DFT results

compound  space group  method  result
Nb14WAl  P4/mmm  r2SCAN meta-GGA  average Nb Bader charge 0.09 e; average W Bader charge -0.95 e; average Al Bader charge -0.32 e
ordered InBr0.8Cl0.2  R-3m  r2SCAN+rVV10  average In Bader charge 0.73 e; average Br Bader charge -0.72 e; average Cl Bader charge -0.78 e
La-In-Ga compound LaInGa2  P4/mmm  r2SCAN meta-GGA  average La Bader charge 1.24 e; average In Bader charge -0.23 e; average Ga Bader charge -0.51 e
C9H12Cl2CuN4  P-1  r2SCAN+rVV10  average Cu Bader charge 1.06 e; average C Bader charge 0.26 e; average N Bader charge -0.85 e; average H Bader charge 0.11 e; average Cl Bader charge -0.64 e